First-principles data

Ni$_2$RhPt$_3$ (space group P4/mmm) by r2SCAN => field gradient Vzz (Ni) 3.52 ×10²¹ V/m², field gradient's asymmetry (Ni) 0.00, quadrupole coupling size (Ni) 13.8 MHz, highest NQR line (Ni) 6.88 MHz, field gradient Vzz (Rh) -2.10 ×10²¹ V/m², field gradient's asymmetry (Rh) 0.00
Rb$_3$SbSe$_3$ (space group P2$_1$3) by r²SCAN+rVV10 => field gradient Vzz (Sb) -23.6 ×10²¹ V/m², field gradient's asymmetry (Sb) 0.00, quadrupole coupling size (Sb) 310 MHz, highest NQR line (Sb) 93.1 MHz, field gradient Vzz (Se) 34.3 ×10²¹ V/m², field gradient's asymmetry (Se) 0.10
Y2RuCuC (space group P4/mmm) by r2SCAN => field gradient Vzz (Cu) 0.89 ×10²¹ V/m², field gradient's asymmetry (Cu) 0.00, quadrupole coupling size (Cu) 4.75 MHz, highest NQR line (Cu) 2.38 MHz, field gradient Vzz (C) -3.47 ×10²¹ V/m², field gradient's asymmetry (C) 0.00
MoRhP (space group P$\bar{6}$2m) by r2SCAN => field gradient Vzz (Mo) -11.8 ×10²¹ V/m², field gradient's asymmetry (Mo) 0.71, quadrupole coupling size (Mo) 6.29 MHz, highest NQR line (Mo) 1.74 MHz, field gradient Vzz (Rh) -3.41 ×10²¹ V/m², field gradient's asymmetry (Rh) 0.12
VPdPt (space group Imm2) by r2SCAN => field gradient Vzz (V) 3.00 ×10²¹ V/m², field gradient's asymmetry (V) 0.55, quadrupole coupling size (V) 3.77 MHz, highest NQR line (V) 0.782 MHz, field gradient Vzz (Pd) 4.26 ×10²¹ V/m², field gradient's asymmetry (Pd) 0.16
Cu$_2$In$_2$SeS$_3$ (space group C2) by r2SCAN => field gradient Vzz (Cu) 1.79 ×10²¹ V/m², field gradient's asymmetry (Cu) 0.08, quadrupole coupling size (Cu) 9.50 MHz, highest NQR line (Cu) 4.75 MHz, field gradient Vzz (In) 0.64 ×10²¹ V/m², field gradient's asymmetry (In) 0.91
Li$_6$RuH$_8$ (space group Fm$\bar{3}$m) by r2SCAN => field gradient Vzz (Li) 0.24 ×10²¹ V/m², field gradient's asymmetry (Li) 0.51, quadrupole coupling size (Li) 0.236 MHz, highest NQR line (Li) 0.123 MHz, field gradient Vzz (Ru) 0.00 ×10²¹ V/m²
Rb$_2$BaOsO$_6$ (space group R$\bar{3}$) by r2SCAN => field gradient Vzz (Rb) 0.116 ×10²¹ V/m², field gradient's asymmetry (Rb) 0.00, quadrupole coupling size (Rb) 0.373 MHz, highest NQR line (Rb) 0.186 MHz, field gradient Vzz (Ba) 0.41 ×10²¹ V/m², field gradient's asymmetry (Ba) 0.00
Sr$_5$Mg$_4$Ga$_4$ (space group I4/m) by r2SCAN => field gradient Vzz (Mg) 1.19 ×10²¹ V/m², field gradient's asymmetry (Mg) 0.00, quadrupole coupling size (Mg) 5.72 MHz, highest NQR line (Mg) 1.72 MHz
AuAsF$_6$ (space group C2/c) by r2SCAN => field gradient Vzz (As) 11.4 ×10²¹ V/m², field gradient's asymmetry (As) 0.10, quadrupole coupling size (As) 85.9 MHz, highest NQR line (As) 43.0 MHz
FrLiLa$_2$O$_4$ (space group Cmcm) by r2SCAN => field gradient Vzz (La) -6.49 ×10²¹ V/m², field gradient's asymmetry (La) 0.96, quadrupole coupling size (La) 32.3 MHz, highest NQR line (La) 6.24 MHz
RbAgHfTeSeS (space group P2$_1$/m) by r²SCAN+rVV10 => field gradient Vzz (Se) 9.09 ×10²¹ V/m², field gradient's asymmetry (Se) 0.94, field gradient Vzz (S) -2.15 ×10²¹ V/m², field gradient's asymmetry (S) 0.80, quadrupole coupling size (S) 3.62 MHz, highest NQR line (S) 1.99 MHz